DFT results

| formula | space group | theory | result |
|---|---|---|---|
| ScPd2AuZn2 | P-3m1 | r²SCAN | unscreened Drude plasma frequency ħω_p 6.28 eV; minimum principal-axis bare plasma energy ħω_p,min 5.98 eV; lowest volume plasmon energy E_p 11.44 eV; plasmonic quality factor −ε_1/ε_2 at 633 nm 0.57; solar absorptance of an opaque sample 34 %; T_lum (film thickness 10 nm) 39 % |
| Sc3Pd2PtIn3 | P-62m | r²SCAN | unscreened Drude plasma frequency ħω_p 3.52 eV; minimum principal-axis bare plasma energy ħω_p,min 2.89 eV; lowest volume plasmon energy E_p 11.62 eV; plasmonic quality factor −ε_1/ε_2 at 633 nm 0.18; solar absorptance of an opaque sample 44 %; T_lum (film thickness 10 nm) 27 % |
| Sr3In4Ge4 | Immm | r²SCAN | unscreened Drude plasma frequency ħω_p 3.48 eV; minimum principal-axis bare plasma energy ħω_p,min 2.67 eV; lowest volume plasmon energy E_p 11.84 eV; plasmonic quality factor −ε_1/ε_2 at 633 nm 0.12; solar absorptance of an opaque sample 39 %; T_lum (film thickness 10 nm) 19 % |
| UNi2Ru | P4/mmm | r²SCAN | unscreened Drude plasma frequency ħω_p 2.17 eV; lowest volume plasmon energy E_p 12.24 eV; solar absorptance of an opaque sample 42 %; T_lum (film thickness 10 nm) 15 %; hyperbolic bandwidth 0.00 eV; mean interband ε″ (800–2500 nm) 36 |
| VCoRuRh | Pmmm | r²SCAN | unscreened Drude plasma frequency ħω_p 4.84 eV; minimum principal-axis bare plasma energy ħω_p,min 3.77 eV; lowest volume plasmon energy E_p 9.64 eV; plasmonic quality factor −ε_1/ε_2 at 633 nm 0.21; solar absorptance of an opaque sample 29 %; T_lum (film thickness 10 nm) 7 % |
| YNi4P3 | P4/mmm | r²SCAN | unscreened Drude plasma frequency ħω_p 4.82 eV; minimum principal-axis bare plasma energy ħω_p,min 4.53 eV; lowest volume plasmon energy E_p 19.82 eV; solar absorptance of an opaque sample 46 %; T_lum (film thickness 10 nm) 33 %; hyperbolic bandwidth 0.00 eV |
| La3CuGa3Ge2 | P-62m | r²SCAN | unscreened Drude plasma frequency ħω_p 2.84 eV; minimum principal-axis bare plasma energy ħω_p,min 2.76 eV; lowest volume plasmon energy E_p 13.57 eV; solar absorptance of an opaque sample 41 %; T_lum (film thickness 10 nm) 16 %; hyperbolic bandwidth 0.00 eV |
| Ti4RhPd3 | P4/mmm | r²SCAN | unscreened Drude plasma frequency ħω_p 4.19 eV; minimum principal-axis bare plasma energy ħω_p,min 3.38 eV; lowest volume plasmon energy E_p 11.11 eV; plasmonic quality factor −ε_1/ε_2 at 633 nm 0.28; solar absorptance of an opaque sample 38 %; T_lum (film thickness 10 nm) 29 % |
| LaAu2Zn3 | P6/mmm | r²SCAN | unscreened Drude plasma frequency ħω_p 5.40 eV; minimum principal-axis bare plasma energy ħω_p,min 5.04 eV; lowest volume plasmon energy E_p 8.47 eV; plasmonic quality factor −ε_1/ε_2 at 633 nm 0.76; solar absorptance of an opaque sample 33 %; T_lum (film thickness 10 nm) 31 % |
| Y2ZrCu4Si4 | Immm | r²SCAN | unscreened Drude plasma frequency ħω_p 3.25 eV; minimum principal-axis bare plasma energy ħω_p,min 2.84 eV; lowest volume plasmon energy E_p 16.23 eV; solar absorptance of an opaque sample 49 %; T_lum (film thickness 10 nm) 22 %; hyperbolic bandwidth 0.00 eV |
| Ta5Nb6W | Immm | r²SCAN | unscreened Drude plasma frequency ħω_p 7.34 eV; minimum principal-axis bare plasma energy ħω_p,min 6.77 eV; lowest volume plasmon energy E_p 11.53 eV; plasmonic quality factor −ε_1/ε_2 at 633 nm 0.10; solar absorptance of an opaque sample 32 %; T_lum (film thickness 10 nm) 28 % |
| Pt3Al2 | I4/mmm | r²SCAN | unscreened Drude plasma frequency ħω_p 6.88 eV; minimum principal-axis bare plasma energy ħω_p,min 5.46 eV; lowest volume plasmon energy E_p 19.35 eV; plasmonic quality factor −ε_1/ε_2 at 633 nm 0.79; solar absorptance of an opaque sample 34 %; T_lum (film thickness 10 nm) 43 % |